According to r²SCAN+U shifted to the HSE06 gap, YMnTeO$_6$ (C2/c) has a static refractive index n(0) of 1.93, an ε$_{inf}$ of 3.73, a RI at 589 nm of 1.97, a Δn(λ → ∞) of 0.155, a 589 nm birefringence of 0.174 and an Abbe number of 31.
At the r²SCAN+rVV10 shifted to the HSE06 gap level, C9H6IN (P21/c) shows a static refractive index n(0) of 1.97, an ε$_{inf}$ of 3.88, a RI at 589 nm of 2.06, a Δn(λ → ∞) of 0.345, a 589 nm birefringence of 0.407 and an Abbe number of 13.
According to r²SCAN shifted to the HSE06 gap, RbSeF$_5$ (Pnma) has a static refractive index n(0) of 1.53, an ε$_{inf}$ of 2.34, a RI at 589 nm of 1.54, a Δn(λ → ∞) of 0.104, a 589 nm birefringence of 0.111 and an Abbe number of 53.
According to r²SCAN+rVV10 shifted to the HSE06 gap, metatelluric acid (P2$_1$/c) has a static refractive index n(0) of 1.84, an ε$_{inf}$ of 3.38, a RI at 589 nm of 1.87, a Δn(λ → ∞) of 0.062, a 589 nm birefringence of 0.069 and an Abbe number of 36.
At the r²SCAN shifted to the HSE06 gap level, LaMnSbO (P4/nmm) shows a static refractive index n(0) of 3.07, an ε$_{inf}$ of 9.41, a RI at 589 nm of 3.61, a Δn(λ → ∞) of 0.189, a 589 nm birefringence of 0.036 and an absorption threshold for vertical transitions at α = 1 μm⁻¹ of 1.46 eV.
According to r²SCAN+rVV10 shifted to the HSE06 gap, Na$_3$NpPu$_3$S$_8$ (R$\bar{3}$m) has a static refractive index n(0) of 2.31, an ε$_{inf}$ of 5.34, a RI at 589 nm of 2.55, a Δn(λ → ∞) of 0.320, a 589 nm birefringence of 0.555 and an absorption threshold for vertical transitions at α = 1 μm⁻¹ of 2.21 eV.
At the r²SCAN shifted to the HSE06 gap level, BaPdF4 (I4/mcm) shows a static refractive index n(0) of 1.60, an ε$_{inf}$ of 2.55, a RI at 589 nm of 1.61, a Δn(λ → ∞) of 0.029, a 589 nm birefringence of 0.032 and an Abbe number of 51.
According to r²SCAN+rVV10 shifted to the HSE06 gap, C12H15N5O3 (P-1) has a static refractive index n(0) of 1.76, an ε$_{inf}$ of 3.08, a RI at 589 nm of 1.81, a Δn(λ → ∞) of 0.456, a 589 nm birefringence of 0.531 and an Abbe number of 19.
According to r²SCAN shifted to the HSE06 gap, Ga$_5$P$_3$Se$_3$ (Pmm2) has a static refractive index n(0) of 2.80, an ε$_{inf}$ of 7.85, a RI at 589 nm of 3.06, a Δn(λ → ∞) of 0.041, a 589 nm birefringence of 0.043 and an absorption threshold for vertical transitions at α = 1 μm⁻¹ of 2.34 eV.
At the r²SCAN+rVV10 shifted to the HSE06 gap level, CuC$_4$NH$_3$I (P$\bar{1}$) shows a static refractive index n(0) of 2.13, an ε$_{inf}$ of 4.53, a RI at 589 nm of 2.42, a Δn(λ → ∞) of 0.250, a 589 nm birefringence of 0.298 and an absorption threshold for vertical transitions at α = 1 μm⁻¹ of 2.05 eV.
According to r²SCAN shifted to the HSE06 gap, Na3In3OsO8 (R-3m) has a static refractive index n(0) of 2.19, an ε$_{inf}$ of 4.81, a RI at 589 nm of 1.87, a Δn(λ → ∞) of 0.444, a 589 nm birefringence of 0.012 and an absorption threshold for vertical transitions at α = 1 μm⁻¹ of 1.32 eV.
At the r²SCAN+rVV10 shifted to the HSE06 gap level, antifluorite sodium telluride shows a static refractive index n(0) of 2.03, an ε$_{inf}$ of 4.13, a RI at 589 nm of 2.16, an Abbe number of 9.7, an absorption threshold for vertical transitions at α = 1 μm⁻¹ of 2.95 eV and a calculated absorption edge offset above E$_g$ of 0.02 eV.
According to r²SCAN+rVV10 shifted to the HSE06 gap, C$_{24}$H$_{36}$N$_2$NiO$_8$ (P1) has a static refractive index n(0) of 1.63, an ε$_{inf}$ of 2.64, a RI at 589 nm of 1.65, a Δn(λ → ∞) of 0.064, a 589 nm birefringence of 0.071 and an Abbe number of 44.
At the r²SCAN+U shifted to the HSE06 gap level, SrCo(SeO$_4$)$_2$ (R$\bar{3}$) shows a static refractive index n(0) of 1.83, an ε$_{inf}$ of 3.36, a RI at 589 nm of 1.86, a Δn(λ → ∞) of 0.053, a 589 nm birefringence of 0.057 and an Abbe number of 42.
At the r²SCAN shifted to the HSE06 gap level, Ca5(AsO4)3F (P-1) shows a static refractive index n(0) of 1.71, an ε$_{inf}$ of 2.94, a RI at 589 nm of 1.73, a Δn(λ → ∞) of 0.018, a 589 nm birefringence of 0.019 and an Abbe number of 58. Experimentally, Ca5(AsO4)3F (svabite, P63/m) has a refractive index of 1.698 (single crystal, at 589 nm, along c, natural mineral, Harstig, minor P and OH).
At the r²SCAN+rVV10 shifted to the HSE06 gap level, C14H14CoN2O8 (P-1) shows a static refractive index n(0) of 1.88, an ε$_{inf}$ of 3.53, a RI at 589 nm of 1.99, a Δn(λ → ∞) of 0.679, a 589 nm birefringence of 0.869 and an absorption threshold for vertical transitions at α = 1 μm⁻¹ of 2.69 eV.